Simulation summary

Calculations on MnGeS₂ (C2/m) with TPSS yield a net magnetic moment of 0.00 μB/formula unit. Calculations on ZnSi2S (R3m) with r2SCAN+rVV10 yield a net magnetic moment of 0.00 μB/formula unit. Calculations on NaAsSe₂ (C2/c) with r2SCAN meta-GGA yield a net magnetic moment of 0.00 μB/formula unit. Calculations on IrTaO₄ (P2₁2₁2) with r2SCAN meta-GGA yield a net magnetic moment of 0.00 μB/formula unit.